Computed values

* Pd3Au2In8 (Cmmm): r2SCAN convex hull distance ΔE_hull 38 meV/atom, cohesion energy 3.36 eV per atom, DOS at EF 0.32 per eV per atom, γ_band 9.9 mJ/(mol K²), ρ 9.80 g/cm³, DFT+SOC formation energy -0.419 eV per atom